First-principles data

compound; space group; method; result
tetragonal La₃Fe₂Ge₂N₃; I4/mmm; DFT-r2SCAN; "mean atoms-in-molecules (AIM) charge on La 1.77 e; mean atoms-in-molecules (AIM) charge on Fe 0.17 e; mean atoms-in-molecules (AIM) charge on Ge -0.21 e; mean atoms-in-molecules (AIM) charge on N -1.75 e"
tetragonal ordered ZnIn₀.₅Ga₄.₅; I4₁/amd; DFT-r2SCAN; "mean atoms-in-molecules (AIM) charge on Zn -0.03 e; mean atoms-in-molecules (AIM) charge on In 0.35 e; mean atoms-in-molecules (AIM) charge on Ga -0.03 e"
KCdZnCl5; C2/c; r2SCAN+rVV10; "mean atoms-in-molecules (AIM) charge on K 0.88 e; mean atoms-in-molecules (AIM) charge on Cd 1.24 e; mean atoms-in-molecules (AIM) charge on Zn 1.18 e; mean atoms-in-molecules (AIM) charge on Cl -0.66 e"
monoclinic NiPdNbTe₃; P2₁/m; r2SCAN+rVV10; "mean atoms-in-molecules (AIM) charge on Ni -0.05 e; mean atoms-in-molecules (AIM) charge on Pd -0.39 e; mean atoms-in-molecules (AIM) charge on Nb 1.31 e; mean atoms-in-molecules (AIM) charge on Te -0.29 e"
triclinic C₁₃H₁₀N₄O; P1̄; r2SCAN+rVV10; "mean atoms-in-molecules (AIM) charge on C 0.43 e; mean atoms-in-molecules (AIM) charge on H 0.07 e; mean atoms-in-molecules (AIM) charge on O -1.20 e; mean atoms-in-molecules (AIM) charge on N -1.29 e"
rhombohedral Li₄Y₃ScTe₈; R3̄m; r2SCAN+rVV10; "mean atoms-in-molecules (AIM) charge on Li 0.90 e; mean atoms-in-molecules (AIM) charge on Y 1.86 e; mean atoms-in-molecules (AIM) charge on Sc 1.72 e; mean atoms-in-molecules (AIM) charge on Te -1.37 e"
trigonal Sc₉Sn₃C₂; P3̄m1; DFT-r2SCAN; "mean atoms-in-molecules (AIM) charge on Sc 1.34 e; mean atoms-in-molecules (AIM) charge on Sn -2.31 e; mean atoms-in-molecules (AIM) charge on C -2.39 e"
orthorhombic TiRuP; Pnma; DFT-r2SCAN; "mean atoms-in-molecules (AIM) charge on Ti 1.47 e; mean atoms-in-molecules (AIM) charge on Ru -0.53 e; mean atoms-in-molecules (AIM) charge on P -0.94 e"